{"formula": "post-aragonite barium carbonate", "case": "Ba-site vacancy, in the growth environment that most promotes this defect", "xc": "r²SCAN with HSE06 band edges", "formation energy with Fermi level at valence band top (charge 0) [eV]": 3.00, "formation energy with Fermi level at valence band top (charge -1) [eV]": 3.21, "formation energy with Fermi level at valence band top (charge -2) [eV]": 4.91}